Computed values

* tetragonal Zr3Ga (P42/n): DFT-r2SCAN volume of the unit cell 684.2 Å³, number of formula units Z 8, volume per atom 21.38 Å³
* tetragonal Tl2CdSnSe4 (I-42m): rVV10 volume of the unit cell (Z = 2) 469.3 Å³
* orthorhombic Ga3B2As5 (Imm2): DFT (LDA) volume of the unit cell (20 atoms) 368.6 Å³
* rhombohedral HgBe4SSe4 (R3m): HSE12s volume of the unit cell (hexagonal axes) 555.2 Å³, number of formula units Z 3
* Zr3Nb2Ge3 (Cmcm): DFT-r2SCAN volume of the unit cell (32 atoms) 597.4 Å³
* C2H10N2S4W (P212121): r2SCAN+rVV10 volume of the unit cell (76 atoms) 931.8 Å³, volume per atom 12.26 Å³
* cubic NbPtNi4 (F-43m): DFT-r2SCAN volume of the unit cell (24 atoms) 291.4 Å³
* monoclinic Zn2Si2Bi3Sb (C2): DFT-PBEsol volume of the unit cell 469.3 Å³, number of atoms in the cell 16, volume per atom 29.33 Å³
* trigonal PtCu2 (P-3m1): DFT-PBEsol volume of the unit cell (Z = 2) 77.06 Å³, volume per atom 12.84 Å³
* LaFeSi2 (Cmcm): DFT-r2SCAN volume of the unit cell (16 atoms) 297.4 Å³
* hexagonal GeSb4Te7 (P-3m1): rev-vdW-DF2 volume of the unit cell (12 atoms) 379.2 Å³
* HeLiBr (P63mc): r2SCAN+D4 volume of the unit cell (6 atoms) 111.1 Å³
* orthorhombic SrLuFe2O5 (Pmma): PBE+U volume of the unit cell (Z = 2) 229.5 Å³
* Rb2AlF5 (P4/mmm): DFT-r2SCAN volume of the unit cell 144.2 Å³, number of formula units Z 1
* orthorhombic LiSi3As3 (Pnma): r2SCAN+rVV10 volume of the unit cell (56 atoms) 1291 Å³, volume per atom 23.06 Å³
* orthorhombic La2Ni5Zn5 (Pmmm): DFT-r2SCAN volume of the unit cell (Z = 1) 188.8 Å³